We ran PBEsol on Pd2Cu13 (P-1) and found that its compression modulus is 174 GPa.